Computed values

tantalum niobium carbide (TaNbC) in P31m by r²SCAN+SOC → unit cell volume (Z = 3) 125.1 Å³
barium lead tin fluoride (Ba2PbSnF8) in P4mm by PET-MAD-S 1.6+D3(BJ) (machine-learned potential) → unit cell volume (Z = 1) 206.0 Å³
MgYPdGa intermetallic in F-43m by LDA → cell volume V (16 atoms) 293.5 Å³, volume per atom 18.34 Å³
Hf6ZrC4N3 in R3m by PBEsol → unit cell volume (hexagonal axes, 42 atoms) 500.7 Å³, volume per atom 11.92 Å³
lanthanum niobium oxide (LaNb2O6) in Pmma by r2SCAN → unit cell volume 249.3 Å³, number of formula units Z 2
V2WMo2 intermetallic in R-3m by PBEsol → volume of the conventional unit cell (hexagonal axes) 215.7 Å³, number of formula units Z 3, volume per atom 14.38 Å³
WCo3 intermetallic in P-6m2 by PBEsol → volume of the unit cell (4 atoms) 47.85 Å³, volume per atom 11.96 Å³
Sc2S2Te in Immm by HSE06 → unit cell volume 251.3 Å³, number of atoms in the cell 10
yttrium hafnium nitride (Y7HfN8) in Fm-3m by r2SCAN → conventional cell volume (64 atoms) 905.6 Å³
hcp Ta in P63/mmc by EAM (force field) (remark: doubtful: it relaxed to a cell whose proportions differ from the given one's by over 8%) → unit cell volume (2 atoms) 37.15 Å³
HfRh2Cu intermetallic in Fm-3m by optB86b-vdW → cell volume V 237.4 Å³, number of formula units Z 4
zirconium hafnium oxide (ZrHf3O8) in C222 by PBE+U → unit cell volume 345.4 Å³, number of formula units Z 2
La2Pt2In intermetallic in P4/mbm by r2SCAN → volume of the conventional unit cell (Z = 2) 247.8 Å³
niobium carbide (Nb2C) in P-3m1 by SevenNet-0 (machine-learned potential) → unit cell volume (Z = 1) 42.97 Å³
SrCo2(AsO4)2 in P-1 by r²SCAN+U → cell volume 334.1 Å³, number of formula units Z 2
BaMgPt2In intermetallic in I-4m2 by PBEsol → conventional cell volume (Z = 2) 228.3 Å³